La4GaSe2S (P2/m)
functional: r²SCAN+rVV10
electronic DOS at the Fermi energy: 0.50 per eV per atom

cubic Nb3Ge(111)/rhombohedral YOF(0001) interface
functional: r²SCAN+rVV10
remark: this method failed a lab check: work of separation
W_sep: 0.98 J/m^2

CaCo2N2 (P-3m1)
functional: r2SCAN
ΔHf: -0.29 eV per atom

V2Pd2C (R-3m)
functional: r2SCAN
calculated Eg: 0.00 eV

LiNiO2 (P21/c)
functional: PBEsol
density of states within about 0.4 eV of the Fermi energy: 0.278 states/eV per atom
Voigt–Reuss–Hill shear modulus: 70.05 GPa
aggregate Young's modulus Y (VRH): 178.6 GPa
Γ-point frequency of the computational cell's topmost phonon branch: 563.9 1/cm
highest spin moment of any atom: 0.719 μ_B
νH: 0.274

Pd8InGa2 (Immm)
functional: PBEsol
remark: without LO-TO splitting
highest optical phonon frequency at Γ: 229 1/cm

K2CuF4 (Cmce)
functional: r2SCAN
density of states effective mass for electrons: 14 m₀
conduction-band effective DOS at 300 K: 1.4e+21 cm⁻³
splitting between the lowest CB and the next like-spin CB: 0.00 eV
spin splitting between the conduction band edges: 2.72 eV
effective hole mass: 4.5 m₀
m*_DOS,h: 13 m₀

C16H20Gd2O20S2 (P-1)
functional: r²SCAN+rVV10
calculated direct band gap: 3.80 eV

Pb2MnUO6 (C2/m)
functional: r²SCAN+U
hole effective mass along [010]: 1.4 m₀
hole band mass in a direction inclined at 3° to [001]: 1.7 m₀
hole mass 3° off the bc-plane normal: 11 m₀

SnF2 (Cc)
functional: r²SCAN+rVV10
remark: elastically unstable
elastic constant C46: -7.6 GPa

CdGa2Cl4 (Pbam)
functional: r²SCAN+rVV10
mean atoms-in-molecules (AIM) basin volume for Cd: 15.8 Å3
mean atoms-in-molecules (AIM) basin volume for Ga: 25.7 Å3
mean atoms-in-molecules (AIM) basin volume for Cl: 28.4 Å3

YbZnN (P4/nmm)
functional: r2SCAN
magnetic moment: 0.00 Bohr magnetons per atom

HfNiRhAl (F-43m)
functional: r2SCAN
Hf 5d orbital occupancy per atom: 3.0
occupied Hf 5d band centre relative to EF: -3.21 eV
Ni 3d orbital occupancy per atom: 8.8
occupied Ni 3d band centre relative to EF: -2.38 eV
Rh 4d orbital occupancy per atom: 8.3
occupied Rh 4d band centre relative to EF: -3.30 eV

Ba2AgZn2 (Amm2)
functional: r2SCAN
remark: metallic, and in good metals electrons carry most of the heat
Pugh's ratio B/G: 2.01
longitudinal sound velocity: 2.71 km/s
transverse elastic wave velocity vt: 1.48 km/s
mean sound speed: 1.66 km/s
characteristic Debye temperature Θ: 157 K
minimum phonon thermal conductivity: 0.32 W/m-K

WMo9Ge6 (C2), vanadium-on-molybdenum substitution (6-fold site), on 1 of 18 sublattice sites
functional: r2SCAN
a: 11.01 Å
length of lattice vector b: 9.829 Å
unit-cell edge length c: 4.953 Å
mean dopant–neighbour distance over the 6 closest atoms: 2.543 Å
lattice volume change on a per-atom basis: -0.640 %

LuIrSi (Pnma)
functional: HSE06 with spin–orbit coupling
undoped electrical conductivity over relaxation time along the c axis at 300 K: 88 ×10¹⁸ per Ω m s
undoped electrical conductivity over relaxation time along the c axis at 600 K: 89 ×10¹⁸ per Ω m s
undoped electrical conductivity over relaxation time along the c axis at 900 K: 90 ×10¹⁸ per Ω m s